1. Ti5MoC6 (C2/m): DFT-r2SCAN average partial charge on titanium by Bader partitioning 1.78 e, average partial charge on molybdenum by Bader partitioning 1.60 e, average partial charge on carbon by Bader partitioning -1.75 e
2. C₁₆H₈Cl₂Cu₂N₄O₂ (P-1, triclinic): r2SCAN+rVV10 average partial charge on copper by Bader partitioning 0.73 e, average partial charge on carbon by Bader partitioning 0.40 e, average partial charge on oxygen by Bader partitioning -1.17 e, average partial charge on nitrogen by Bader partitioning -1.31 e, average partial charge on hydrogen by Bader partitioning 0.13 e, average partial charge on chlorine by Bader partitioning -0.65 e